Simulation summary

| compound | symmetry | system | functional | computed band gap Eg [eV] |
|---|---|---|---|---|
| V2B3 | Cmcm | - | SOGGA11 | 0.0 |
| Li2SiS3 | Cmc21 | pressure: 4 GPa | DFT-LDA | 2.9 |
| La2TiInO6 | R-3 | - | PBEsol+DMFT | 1.1 |
| RuIr2Ag | P3m1 | - | GGA-PBEsol | 0.0 |
| carbon dioxide | C2221 | - | HSE | 9.2 |
| NbNiCu | Immm | - | r²SCAN | 0.0 |
| AgPb(CO3)2 | C2/c | - | r²SCAN | 0.5 |
| Mn2ScSe3 | C2/m | - | HSE | 0.2 |